Simulation summary

SOGGA run on BaBiFMg (P4/nmm) finished: unit-cell volume = 205.9 Å³, number of atoms in the cell = 8
MACE-MPA-0 (machine-learned potential) run on NiPdSi2 (Pmn21) finished: unit-cell volume (8 atoms) = 107.9 Å³, volume per atom = 13.48 Å³
HSEsol run on rubidium calcium fluoride (Pm-3m) finished: unit-cell volume = 86.40 Å³, number of atoms in the cell = 5
HSE06 run on AgMo4 (P-1) finished: unit-cell volume = 78.92 Å³, number of atoms in the cell = 5
MACE-MPA-0 (machine-learned potential) run on CdZnTe2 (P-4m2) finished: unit-cell volume (4 atoms) = 132.7 Å³
r2SCAN run on Sc5Mg2Rh2Ag (P4/mbm) finished: unit-cell volume = 423.4 Å³, number of formula units Z = 2
r2SCAN run on Ba3KMn6O18Sr2 (P63/mcm) finished: unit-cell volume (60 atoms) = 733.2 Å³, volume per atom = 12.22 Å³
MACE-MPA-0+D3(BJ) (machine-learned potential) run on PtS4Sn (C2/m) finished: unit-cell volume = 246.7 Å³, number of formula units Z = 2
r²SCAN+rVV10 run on AuIrSn2 (P-3m1) finished: unit-cell volume = 82.72 Å³, number of formula units Z = 1
r²SCAN+rVV10 run on C24H24Cl6Cu2N4O8 (P-1) finished: unit-cell volume = 747.3 Å³, number of formula units Z = 1
WC run on MgZn3S2TeSe (Pm) finished: unit-cell volume = 182.2 Å³, number of formula units Z = 1
PET-OMat-S (machine-learned potential) run on CF-type monocalcium aluminate finished: unit-cell volume (Z = 4) = 271.9 Å³
SevenNet-l3i5+D3(BJ) (machine-learned potential) run on C2F6MgO6S2 (R-3) finished: unit-cell volume (hexagonal axes, 51 atoms) = 676.4 Å³
r2SCAN run on Ba(BrO3)Br (Cmc21) finished: unit-cell volume = 603.4 Å³, number of formula units Z = 4, volume per atom = 25.14 Å³
PET-MAD-S 1.6 (machine-learned potential) run on β-tin finished: unit-cell volume (4 atoms) = 110.3 Å³, volume per atom = 27.58 Å³
HSE06 run on Rh5Pb (R32) finished: unit-cell volume (hexagonal axes) = 268.1 Å³, number of atoms in the cell = 18
HSE06 run on ZrTa2Ru (P4mm) finished: unit-cell volume (Z = 1) = 71.05 Å³, volume per atom = 17.76 Å³
PET-OMAD-S (machine-learned potential) run on AuBiSr (P63/mmc) finished: unit-cell volume (Z = 2) = 173.3 Å³, volume per atom = 28.88 Å³
BLYP run on CsCl-type ruthenium aluminide finished: unit-cell volume (2 atoms) = 28.00 Å³
SG4 run on CaMg2Se3 (Immm) finished: unit-cell volume = 262.4 Å³, number of formula units Z = 2, volume per atom = 21.86 Å³
PBEsol run on S8Sn2VW (C2/m) finished: unit-cell volume (Z = 2) = 520.4 Å³
PBE run on epsilon-Ti2N (P42/mnm) finished: unit-cell volume (6 atoms) = 74.46 Å³, volume per atom = 12.41 Å³
r2SCAN run on Co2OsSc12Si2Sn (P-6) finished: unit-cell volume = 362.5 Å³, number of atoms in the cell = 18, volume per atom = 20.14 Å³
rev-vdW-DF2 run on Cu2SiGeO6 (Pmm2) finished: unit-cell volume = 120.5 Å³, number of formula units Z = 1